Simulation summary

TlTi5Se8 (C2/m) was studied in DFT-r2SCAN, where its band centre from the Fermi level (filled shells, Se 4p) equals -3.76 eV.

Within r2SCAN+DMFT at 600 K with a fixed double counting, full-Heusler Fe<sub>2</sub>VGe (double counting: fixed, bands: r2scan, kelvin: 600) is found to have a resistivity's change with a tenth of the assumed scattering rate of 44 % and a paramagnet's electronic thermal conductivity at 600 K by DMFT of 5.6 W/(m K).

Hf4PdGa (I422) was studied in DFT-r2SCAN, where its unscreened plasma energy of free electrons equals 3.04 eV, its least unscreened plasma energy over polarisations equals 2.15 eV, its lowest plasmon equals 16.14 eV, its plasmonic quality −ε1/ε2 at 633 nm equals 0.51, its sunlight absorbed by an opaque piece equals 37 % and its daylight through a 10 nm film equals 31 %.

hexagonal La<sub>4</sub>MnOS<sub>6</sub>(11-20) (P6<sub>3</sub>mc) (S-terminated, with LaS and La<sub>2</sub>MnOS<sub>2</sub> beneath, from the bulk band edges) was studied in DFT-HSE06, where its surface electron affinity equals 3.49 eV.

Within DFT-PBEsol, hexagonal PdCu<sub>6</sub>Ge (P-6m2) is found to have an energy of formation of -0.08 eV per atom.

Ag(001)/Ta<sub>2</sub>O<sub>5</sub>(100) (B-type pentoxide structure) was studied in r2SCAN+rVV10 (remark: this method failed a lab check: a work of adhesion's change between two substrates), where its work of separation equals 0.71 J/m², its work of adhesion (at most twice the metal's surface energy) equals 0.71 J/m² and its contact angle equals 117 degrees.

Within r2SCAN+U, the (010) surface of SrCaCo(PO4)2 (P-1) (ending in O over O (out of PO), half a plane of O, P (out of PO) and Co) is found to have a moment within spheres of topmost atoms (Co) of 2.50 μB.

Al<sub>3</sub>Tl in contact with HfSiO<sub>4</sub> was studied in r2SCAN with HSE06 band edges (remark: a learned potential made the glass; doubtful), where its hole barrier equals 4.89 eV.

orthorhombic Y<sub>2</sub>ZnAl (Amm2) was studied in SCAN (remark: doubtful: it includes the strain energy of another functional's geometry), where its energy of formation equals -0.44 eV per atom.

tetragonal Ga<sub>6</sub>P<sub>2</sub>As<sub>3</sub>Sb (P-4m2) was studied in GFN1-xTB (tight binding), where its lowest optical phonon at the zone centre (negative if imaginary) equals 31.09 cm⁻¹.

Within DFT-r2SCAN, tetragonal Ti<sub>4</sub>WIr<sub>3</sub> (P4/mmm) is found to have an interband ε2 (0.5 eV) of 53, an interband ε2 (0.75 eV) of 46, an interband ε2 (1 eV) of 38, an interband ε2 (1.25 eV) of 36, an interband ε2 (1.5 eV) of 35 and an interband ε2 (2 eV) of 23.

triclinic NbWO<sub>5</sub> (P-1) was studied in DFT-r2SCAN, where its energy of formation equals -2.48 eV per atom.

rhombohedral CoAuO<sub>2</sub> (R-3m) was studied in r2SCAN+U, where its shear modulus equals 76.7 GPa, its Young's modulus equals 205 GPa, its Poisson ratio equals 0.34, its density equals 10.9 g/cm³, its hydrostatic bulk modulus equals 209 GPa and its universal anisotropy index equals 1.8.

Within DFT-PBEsol, Ga2TeSSe (Cc) is found to have an energy of formation of -0.48 eV per atom.

Al<sub>15.4</sub>Si<sub>15.4</sub>Ca<sub>7.7</sub>O<sub>61.5</sub> glass was studied in r2SCAN+rVV10 (remark: a learned potential made the glass), where its density equals 2.71 g/cm³.

half-Heusler HfPdSn (F-43m) was studied in DFT-r2SCAN (remark: signs depend on the cell's orientation), where its second-harmonic coefficient (d14) equals -126 pm/V.

cubic Ru<sub>2</sub>NbAl (Fm-3m) was studied in DFT-r2SCAN, where its states at the Fermi level per eV per atom of its element (Ru 4d) equals 0.027, its states at the Fermi level per eV per atom of its element (Nb 4d) equals 0.061 and its states at the Fermi level per eV per atom of its element (Al 3p) equals 0.018.

Within DFT-r2SCAN, tetragonal HoAu<sub>4</sub> (I4/m) is found to have an interband ε2 (3 eV) of 10 and an interband ε2 (5 eV) of 7.8.

Within r2SCAN+rVV10 shifted to the HSE06 gap, CeCs2Cl4F2 (C2/m) is found to have a refractive index at long wavelengths of 1.71, an electronic permittivity of 2.91, a refractive index at 589 nm of 1.75, a birefringence at long wavelengths of 0.103, a birefringence at 589 nm of 0.135 and a Abbe number of 20.

Ca(111)/TaC(001) (rock salt structure) was studied in r2SCAN+rVV10, where its work of separation equals 1.78 J/m², its work of adhesion (at most twice the metal's surface energy) equals 1.12 J/m², its contact angle equals 0 degrees and its spacing equals 2.44 Å.

cubic Al<sub>12</sub>Si(001) (Im-3) (film thickness 3.8 Å) was studied in DFT-HSE06 (remark: doubtful), where its density of states within about 0.2 eV of the Fermi level equals 0.506 states/eV per atom.

Within r2SCAN+rVV10, the (213) surface of CaLa2S4 (I-42d) is found to have a surface energy of 0.92 J/m².

A bismuth-on-sulfur substitution (site 7 of 8) in trigonal zinc sulphide (ZnS) (P3m1) (1-in-24 replacement) was studied in HLE16 (remark: doubtful), where its net spin moment of the cell equals 1.001 μB.

monoclinic VMnFe<sub>4</sub> (P2/c) was studied in DFT-r2SCAN, where its states at the Fermi level per eV per atom of its element (V 3d) equals 0.85, its states at the Fermi level per eV per atom of its element (Mn 3d) equals 0.61 and its states at the Fermi level per eV per atom of its element (Fe 3d) equals 0.44.

Within DFT-PBEsol, orthorhombic Au<sub>6</sub>ZnGa (Cmmm) (+2.25% [010]/[100] shear strain) is found to have a density of states within about 0.2 eV of the Fermi level of 0.288 states/eV per atom, an energy relative to the unstrained cell of 1.220 meV/atom and a shear stress of 1.004 GPa.

cubic KY<sub>3</sub>F<sub>10</sub> (Fm-3m) was studied in DFT-r2SCAN, where its mean Bader charge (K) equals 0.92 e, its mean Bader charge (Y) equals 2.41 e and its mean Bader charge (F) equals -0.82 e.

Within r2SCAN+rVV10 and r2SCAN, As2O3 (P21) is found to have an elastic constant (C11) of 59.2 GPa, an elastic constant (C12) of 15.6 GPa, an elastic constant (C13) of 17.7 GPa, an elastic constant (C22) of 52.1 GPa, an elastic constant (C23) of 4.5 GPa and an elastic constant (C33) of 22.1 GPa.

Within HISS, a phosphorus-on-oxygen substitution (site 4 of 4) in orthorhombic NbVO<sub>5</sub> (Pnma) (1-in-20 replacement) is found to have a computed widest gap near the Fermi level of 1.736 eV, a computed gap between filled and empty levels of 1.736 eV, a net spin moment of the cell of 1 μB and a largest spin moment on one atom of 0.488 μB.

Within DFT-r2SCAN, cubic TiTaW<sub>2</sub> (F-43m) (remark: metallic, and in good metals electrons carry most of the heat) is found to have an electronic thermal conductivity by Wiedemann Franz at 300 K of 61 W/(m K), a bulk over shear modulus of 2.94, a longitudinal sound speed of 4.71 km/s, a transverse sound speed of 2.28 km/s, a mean sound speed of 2.56 km/s, a Debye temperature of 301 K and a minimum lattice thermal conductivity of 0.80 W/(m K).

Within DFT-r2SCAN, rhombohedral Sc<sub>2</sub>Zr<sub>5</sub>O<sub>13</sub> (R3) is found to have an electron Frohlich coupling of 5.10, an electron polaron binding of 404 meV, a hole Frohlich coupling of 5.02, a hole polaron binding of 399 meV and a mean longitudinal polar phonon of 73 meV.

monoclinic ZrH<sub>2</sub>Cl<sub>6</sub> (C2/c) was studied in r2SCAN+rVV10, where its energy above hull equals 8 meV/atom, its cohesive energy equals 3.53 eV/atom and its density equals 2.43 g/cm³.

orthorhombic NaAuS (Cmcm) was studied in DFT-PBEsol, where its bulk modulus equals 22 GPa.